Compound, Space group, Case, Method, Remark, Result
CuTi3, "Pm-3n, no. 223", on the lattice of Ti3Au, PBEsol, -, D(E) averaged from about 0.2 eV below to about 0.2 eV above E_F 1.332 states/eV per atom
CrMoO6Sn, "P42nm, no. 102", at 600 K, r²SCAN+U, -, median mean free path of heat-carrying phonons 47 nm; median group velocity of heat-carrying phonons 4.0 km s⁻¹; median lifetime of heat-carrying phonons 10 ps
Au2SbAs, R-3m, -, r2SCAN, -, bulk modulus K 102 GPa
S3SeW2, "Pm, no. 6", -, HSE06 + spin-orbit coupling, -, "conductivity-to-relaxation-time ratio (undoped, most conductive direction, 900 K) 0.0013 ×10¹⁸ per Ω m s; undoped σ/τ along the second-best conducting axis at 900 K 0.0013 ×10¹⁸ per Ω m s; undoped electrical conductivity over relaxation time along the third principal axis at 900 K 0.00096 ×10¹⁸ per Ω m s"
MnW3(PO4)6, R3, -, r²SCAN+U, -, manganese electric field gradient (V_zz) 0.49 ×10²¹ V/m²; Mn-site field-gradient asymmetry parameter 0.00; Mn quadrupolar coupling magnitude 3.90 MHz; frequency of the uppermost Mn NQR line 1.17 MHz
C3Ge4Si5, "Cm, no. 8", at 4 GPa, r2SCAN, doubtful, distance from germanium to the closest atom in its first coordination shell 1.825 Å; maximum distance from Ge to its first-shell neighbors 2.846 Å
CrP4Ta, "Cm, no. 8", -, r2SCAN, -, ΔE_f -0.48 eV per atom
Al2FeHf, "Pnma, no. 62", -, r2SCAN, -, Fermi-level DOS including spin-orbit effects 0.42 per eV per atom; cohesive energy including spin-orbit coupling 4.76 eV per atom
GaPt2Zr, "Cmcm, no. 63", isolated Cu impurity, r2SCAN, it replaces Ga; with a chemical potential of -0.72 eV for the replaced atom, solution energy referenced to the solute's elemental chemical potential 0.32 eV
Al3N5Sc2, "Imm2, no. 44", -, PBEsol, -, polycrystalline shear modulus in the Voigt-Reuss-Hill approximation 67.31 GPa; Hill Young's modulus E_H 178.2 GPa; Poisson's ratio from the Hill-averaged bulk and shear moduli 0.324; isotropic aggregate V_P 8.738 km s⁻¹; polycrystalline transverse sound velocity 4.463 km s⁻¹
MgRh5Sc6, "Immm, no. 71", -, r2SCAN, -, average volume per atom 17.2 Å³/atom
BaFe4Sb12, "Im-3, no. 204", -, r2SCAN, -, barium electric field gradient (V_zz) 0.00 ×10²¹ V/m²; iron electric field gradient (V_zz) 3.73 ×10²¹ V/m²; Fe-site field-gradient asymmetry parameter 0.00; antimony electric field gradient (V_zz) -17.4 ×10²¹ V/m²; Sb-site field-gradient asymmetry parameter 0.39; Sb quadrupolar coupling magnitude 228 MHz